First-principles data

Task: estimate the SevenNet-0 (machine-learned potential) result for the neutral Nᵢ defect in anti-rutile dititanium nitride (Ti-rich limit, 24-atom supercell).
Answer: E_f 2.37 eV

Q: What does r2SCAN meta-GGA give for the neutral V_Ge defect (site 2 of 7) in Ge₇Si₅ (P3m1) (Ge-rich limit, 48-atom supercell) (remark: doubtful)?
A: The E_f is 3.35 eV.

Task: estimate the revPBE result for the neutral Oᵢ defect in tetragonal zirconium oxysulfide (24-atom supercell, referenced to the pure elements) (remark: doubtful: it includes the strain energy of another functional's geometry).
Answer: E_f 0.40 eV

Task: estimate the r2SCAN meta-GGA result for the neutral V_Co defect in intermetallic Co₄Al₃Fe (Im-3m) (32-atom supercell, referenced to the pure elements).
Answer: E_f 1.78 eV